- Mg2Pt6B (#225): BEEF-vdW unit cell volume 548.8 Å³, number of formula units Z 4
- Zr3Sc (#221): MACE-MPA-0 (machine-learned potential) unit cell volume (Z = 1) 92.57 Å³